Calculated properties

When LaHfN₂ (space group Fd3̄m) is calculated with r2SCAN, the energy width ΔE of the transparent range above the lowest plasmon resonance is 0.18 eV, the photon-energy span of the hyperbolic band is 0.00 eV, the C*ab is 55, the L* is 51, the CIELAB a* is 55 and the b* is 6.